## Cu3SeI (space group P1)
r2SCAN+rVV10 results
electron effective mass: 0.26 m_e

## Ba3Ge2N2 (space group P21/m)
r2SCAN+rVV10 results
remark: metallic, and in good metals electrons carry most of the heat
κe at 300 K (Wiedemann–Franz, r2SCAN): 11 W/mK
Pugh's ductility index (B/G): 1.94
longitudinal wave speed cL: 3.81 km s⁻¹
transverse acoustic velocity: 2.11 km s⁻¹
average sound velocity: 2.35 km s⁻¹
T_Debye: 237 K
κph,min: 0.51 W/mK